Formula; Symmetry; Functional; States at Fermi level with spin-orbit coupling [per eV per atom]
AmCuRb₂Cl₆; C2/m; r²SCAN+rVV10; 0.39